MnTiSb2 (P-3m1) / AM05 / magnetic moment per formula unit: 3.87 μB
ReYNSeF$_2$ (P-1, No. 2) / r2SCAN+rVV10 / magnetic moment per formula unit: 0.00 μB
Freon 12 (Fdd2, No. 43) / r2SCAN+rVV10 / magnetic moment per formula unit: 0.00 μB
GaMoO(PO4)2 (P4cc) / r2SCAN+U (remark: the magnetic order is undecided) / magnetic moment per formula unit: 0.00 μB